According to DFT (PBEsol), Ta2NbN3 (P-62c, hexagonal) has a conventional cell volume of 134.8 Å³ and a number of atoms in the cell of 12.
At the PET-OMat-S (machine-learned potential) level, MnCo2Zn (Fm-3m) shows a conventional cell volume (16 atoms) of 181.4 Å³ and a volume per atom of 11.34 Å³.
According to DFT-LDA, Ga4Te2SeS (Pm, monoclinic) has a volume of the unit cell of 206.5 Å³ and a number of formula units Z of 1.
At the vdW-DF3-opt2 level, NbW2Pt3 (P4/mmm, tetragonal) shows a cell volume of 93.51 Å³ and a number of formula units Z of 1.
At the DFT (r2SCAN) level, CaPt3O6 (Immm, orthorhombic) shows a cell volume of 463.2 Å³, a number of atoms in the cell of 40 and a volume per atom of 11.58 Å³.
According to r2SCAN+rVV10, Cs2CdTe2 (Ibam) has a unit cell volume of 897.4 Å³, a number of atoms in the cell of 20 and a volume per atom of 44.87 Å³.
According to hybrid DFT (HSE06), Zn7HgSe7Te (P3m1, trigonal) has a volume of the unit cell of 393.7 Å³ and a number of atoms in the cell of 16.
According to r2SCAN+D3(BJ), HgO (P3_221, trigonal) has a conventional cell volume of 97.30 Å³, a number of atoms in the cell of 6 and a volume per atom of 16.22 Å³.
According to DFT (PBEsol), AuIn3 (C2/m, monoclinic) has a unit cell volume of 188.6 Å³ and a number of atoms in the cell of 8.
According to PET-MAD-S 1.6 (machine-learned potential), Li3AgAuF5 (Imm2, orthorhombic) has a conventional cell volume of 213.2 Å³, a number of formula units Z of 2 and a volume per atom of 10.66 Å³.
At the PET-OMat-S (machine-learned potential) level, Hf4GaC2Te (P-6m2, hexagonal) shows a unit-cell volume (Z = 1) of 136.6 Å³.
According to DFT (PBEsol), LiCaAs (P-6m2) has a conventional cell volume (Z = 1) of 62.82 Å³ and a volume per atom of 20.94 Å³.